DFT results

SevenNet-l3i5 (machine-learned potential) gives AlTaO4 (space group Cmmm) a unit cell volume of 126.9 Å³ and a number of formula units Z of 2.